TaCr2BiO8 (No. 65) was studied in r2SCAN+U, where its sizes of spin moments (with spin-orbit coupling, Cr) equals 2.40 μB.
Within r2SCAN, Pt3FeO8 (No. 186) is found to have a sizes of spin moments (with spin-orbit coupling, Fe) of 3.71 μB and a net spin moment (with spin-orbit coupling) of 4.03 μB per formula unit.
Within r2SCAN+U, SrLaNiTaO6 (Cm) is found to have a sizes of spin moments (with spin-orbit coupling, Ni) of 1.68 μB and a net spin moment (with spin-orbit coupling) of 0.40 μB per formula unit.
Within r2SCAN, PuInCuS3 (No. 63) is found to have a sizes of spin moments (with spin-orbit coupling, Pu) of 3.93 μB.
Within r2SCAN+rVV10, C8H16Cl6O5Re2 (P-1) is found to have a sizes of spin moments (with spin-orbit coupling, Re) of 0.13 μB.
UCe2Sr3As6 (No. 12) was studied in r2SCAN+rVV10, where its sizes of spin moments (with spin-orbit coupling, Ce) equals 0.62 μB and its sizes of spin moments (with spin-orbit coupling, U) equals 1.45 μB.
Within r2SCAN+U+rVV10, CsTlMnBr4 (P21/m) is found to have a sizes of spin moments (with spin-orbit coupling, Mn) of 4.38 μB.
CuMoTeO6 (P21212) was studied in r2SCAN+rVV10, where its sizes of spin moments (with spin-orbit coupling, Cu) equals 0.70 μB and its net spin moment (with spin-orbit coupling) equals 1.00 μB per formula unit.
PtNi4Zr (No. 216) was studied in r2SCAN, where its sizes of spin moments (with spin-orbit coupling, Ni) equals 0.38 μB and its net spin moment (with spin-orbit coupling) equals 1.38 μB per formula unit.
Within r2SCAN+rVV10, PuCa2TlBr8 (No. 10) is found to have a sizes of spin moments (with spin-orbit coupling, Pu) of 4.64 μB and a net spin moment (with spin-orbit coupling) of 4.86 μB per formula unit.
Within r2SCAN+rVV10, TcI3Br (No. 11) is found to have a sizes of spin moments (with spin-orbit coupling, Tc) of 2.00 μB.
Within r2SCAN, tulameenite (CuPt2Fe) is found to have a sizes of spin moments (with spin-orbit coupling, Fe) of 3.48 μB.
SnNiTeO6 (No. 163) was studied in r2SCAN+U, where its sizes of spin moments (with spin-orbit coupling, Ni) equals 1.76 μB.
Within r2SCAN+U, Ti3V2SbP6O24 (No. 146) is found to have a sizes of spin moments (with spin-orbit coupling, V) of 2.31 μB and a net spin moment (with spin-orbit coupling) of 5.00 μB per formula unit.
Within r2SCAN+rVV10, Eu3PbN (Pm-3m) is found to have a sizes of spin moments (with spin-orbit coupling, Eu) of 6.51 μB, a sizes of spin moments (with spin-orbit coupling, Pb) of 0.15 μB, a sizes of spin moments (with spin-orbit coupling, N) of 0.30 μB and a net spin moment (with spin-orbit coupling) of 20.07 μB per formula unit.
Within r2SCAN, Pt5Rh4Co (No. 47) is found to have a sizes of spin moments (with spin-orbit coupling, Co) of 2.26 μB.